First-principles data

With HSE06, we obtain for antiperovskite Li3SeH a volume of the conventional unit cell (5 atoms) of 60.15 Å³ and a volume per atom of 12.03 Å³.

With PET-MAD-S 1.6+D3(BJ) (machine-learned potential), we obtain for AsSbI6 [R3] a cell volume (hexagonal axes) of 930.8 Å³, a number of formula units Z of 3 and a volume per atom of 38.78 Å³.

Calculations on K2Ta2SeS3 [P3m1] with WC yield a cell volume of 160.6 Å³, a number of formula units Z of 1 and a volume per atom of 20.07 Å³.

With MACE-MPA-0 (machine-learned potential), we obtain for Sr2TiTaO6 [P4/mmm] a conventional cell volume of 129.4 Å³ and a number of atoms in the cell of 10.

With LDA, we obtain for PdC6 [P6/mmm] a volume of the conventional unit cell (Z = 1) of 64.11 Å³.

Calculations on Sm6O6TeS2 [P-31m] with MACE-MPA-0 (machine-learned potential) yield a conventional cell volume (15 atoms) of 283.5 Å³.

With HSE06, we obtain for HgCdO2 [Cm] a unit cell volume of 377.0 Å³ and a number of formula units Z of 6.

With r2SCAN, we obtain for V3MoH4 [C2/m] a unit cell volume (Z = 2) of 131.2 Å³.

Calculations on Cu2SiS3 [Imm2] with PBEsol+D3 yield a volume of the conventional unit cell (12 atoms) of 202.9 Å³.

Calculations on MnV4O5 [C2/m] with r2SCAN yield a unit-cell volume of 198.2 Å³ and a number of atoms in the cell of 20.

Calculations on BaFe2P2 [I4/mmm] with r2SCAN yield a cell volume V (Z = 2) of 192.9 Å³.

Calculations on CuIr3 [Pm-3m] with PBEsol yield a unit cell volume (4 atoms) of 54.40 Å³.

Calculations on In2ScAlN4 [P3m1] with SevenNet-0 (machine-learned potential) yield a cell volume V of 114.6 Å³ and a number of formula units Z of 1.

With PBEsol, we obtain for Ca2PdRh [Fm-3m] a unit cell volume (Z = 4) of 316.1 Å³.

With rigid-ion Morse (force field), we obtain for Ti2ZrSnO8 [I-4] a unit cell volume of 265.8 Å³ and a number of atoms in the cell of 24.

With SevenNet-0 (machine-learned potential), we obtain for ZrInSn [Cmcm] a cell volume (12 atoms) of 277.6 Å³ and a volume per atom of 23.14 Å³.